Calculated properties

r²SCAN run on CeOsAsN (P4/nmm) finished: cell volume = 137.4 Å³, number of formula units Z = 2
r2SCAN+rVV10 run on monoclinic SSb₂Te₂ (#11) finished: cell volume = 318.1 Å³, number of formula units Z = 2, volume per atom = 31.81 Å³
r²SCAN run on hexagonal La-Ir-Pt compound LaIr₃Pt₂ (#191) finished: cell volume (6 atoms) = 108.4 Å³, volume per atom = 18.06 Å³
r²SCAN run on NiAl3 (Cmcm) finished: cell volume = 230.9 Å³, number of atoms in the cell = 16
GGA-PBEsol run on rhombohedral Ca₄HIN₂ (#166) finished: cell volume (hexagonal axes) = 450.0 Å³, number of atoms in the cell = 24
r2SCAN+D3(BJ) run on CuCN (R3m) (remark: doubtful: it relaxed to a cell whose proportions differ from the given one's by over 8%) finished: cell volume (hexagonal axes) = 135.2 Å³, number of formula units Z = 3
r²SCAN run on monoclinic trizinc diarsenate (Zn₃(AsO₄)₂) (#14) finished: cell volume (Z = 2) = 344.0 Å³
r2SCAN+U run on orthorhombic BNi₂O₄ (#62) finished: cell volume = 245.3 Å³, number of formula units Z = 4, volume per atom = 8.760 Å³
GGA-PBEsol run on rhombohedral As₅GaIn₆Sb₂ (#160) finished: cell volume (hexagonal axes) = 1229 Å³, number of atoms in the cell = 42, volume per atom = 29.26 Å³
PET-OMat-S (machine-learned potential) run on Al2GaP3 (Cc) finished: cell volume = 501.2 Å³, number of atoms in the cell = 24, volume per atom = 20.88 Å³
r2SCAN+D4 run on rhombohedral molybdenum sulfoselenide (MoSeS) (#160) finished: cell volume (hexagonal axes) = 704.5 Å³, number of atoms in the cell = 36
r²SCAN run on orthorhombic Rh-Ga-Al compound RhGa₂Al (#63) finished: cell volume = 241.9 Å³, number of formula units Z = 4